DFT results

Task: estimate the DFT-PBEsol result for Au₂HgSiS₃Te in Cm (under biaxial strain of +1.5% in the (001) plane).
Answer: lowest zone-center optical phonon frequency (negative if imaginary) 15.52 1/cm

Task: estimate the DFT-HSE06 result for Ba₂H₂O₂ClBr in P3m1.
Answer: lowest zone-center optical phonon frequency (negative if imaginary) 25.13 1/cm

Q: What does CHGNet 0.3.0 (machine-learned potential) give for VP in I4₁md?
A: The lowest zone-center optical phonon frequency (negative if imaginary) is 148.7 1/cm.

Task: estimate the DFT-PBEsol result for YScCTe in P-6m2.
Answer: lowest zone-center optical phonon frequency (negative if imaginary) 75.93 1/cm, basal-plane ρe-ph at room temperature 41.27 uOhm cm, λe-ph 0.329 and electronic MFP λe (T = 300 K) 5.604 nm

Q: What does SevenNet-l3i5 (machine-learned potential) give for Hf3Nb5Ru4 in I4/mmm (-2% uniaxial strain along [001])?
A: The lowest zone-center optical phonon frequency (negative if imaginary) is -26.88 1/cm.

Q: What does DFT-PBEsol give for Ba₂Zn₂SiPb in P-6m2?
A: The lowest zone-center optical phonon frequency (negative if imaginary) is 28.06 1/cm.

Task: estimate the DFT-r2SCAN result for HfRuRhGa in F-43m (+4.5% biaxial strain in (001), no Poisson relaxation).
Answer: lowest zone-center optical phonon frequency (negative if imaginary) 135.9 1/cm

Task: estimate the DFT-PBEsol result for HfAu₄ in I4/m (-0.5% [001] uniaxial strain).
Answer: lowest zone-center optical phonon frequency (negative if imaginary) 78.27 1/cm

Q: What does SevenNet-l3i5 (machine-learned potential) give for ZrTi₂CuO in I4/mcm?
A: The lowest zone-center optical phonon frequency (negative if imaginary) is 83.80 1/cm.

Q: What does DFT-PBEsol give for CoGeSTe in Cm?
A: The lowest zone-center optical phonon frequency (negative if imaginary) is -39.22 1/cm.

Q: What does PET-OMat-S (machine-learned potential) give for WPd3In2 in P4/mmm?
A: The lowest zone-center optical phonon frequency (negative if imaginary) is 51.36 1/cm.

Task: estimate the DFT-PBEsol result for SrVNO₂ in Ima2.
Answer: lowest zone-center optical phonon frequency (negative if imaginary) -470.9 1/cm